formula, symmetry, system, method, cubic forces at classical thermal displacements percent of harmonic, four phonon percent of heat carrying phonons scattering, tunnelling percent of conductivity
AgScZrS4, Imma, at 600 K, r2SCAN meta-GGA, 29, 16, 25